Computed values

[r2SCAN+rVV10 shifted to the HSE06 gap] C18H14MnN8O4 (P-1): refractive index at 589 nm in a direction 42° from the a axis = 1.46, refractive index (589 nm, 51° from c) = 1.85, refractive index at 589 nm for light polarized at 48° to b = 1.89
[r²SCAN] SrAg2InAl (Imm2): density of states at the Fermi energy = 0.38 per eV per atom
[r2SCAN with HSE06 band edges] ordered In0.5Ga0.5N (Pmc21), antisite Ga on the In sublattice, chemical potentials set by the host's decomposition products: defect formation energy of the 0 charge state for EF at the valence band edge = 0.12 eV
[r²SCAN] Hf2MnGa (P4/mmm): L* = 79, a* value = 0.00, colour coordinate b* = -1, CIE 1976 a,b chroma = 1
[r²SCAN] HfMn1.5Al0.5 (P63/mmc), random alloy: volume per atom = 16.3 A^3/atom
[r²SCAN] yttrium nickel borocarbide (I4/mmm): slope of ω(P) for the highest-energy phonon = 6.3 cm-1/GPa, mode Grüneisen parameter γ of the highest optical phonon = 0.96, lowest Grüneisen parameter among modes from 50 cm-1 upward = 0.96, modulus of volume elasticity = 194 GPa [observed: bulk modulus = 200 GPa (298 K, compression under pressure)]
[HSE06 + spin-orbit coupling] K3Nb3O6(BO3)2 (P31m), hole carriers: thermopower at 300 K for a doping level of 1e+18 cm⁻³ = 750 uV/K, thermopower at 300 K for a doping level of 1e+19 cm⁻³ = 552 uV/K, thermopower at 300 K for a doping level of 1e+20 cm⁻³ = 355 uV/K, thermopower at 300 K for a doping level of 1e+21 cm⁻³ = 168 uV/K
[r²SCAN] Pd15Bi4Sb (P4/mmm): density of states at the Fermi energy = 0.92 per eV per atom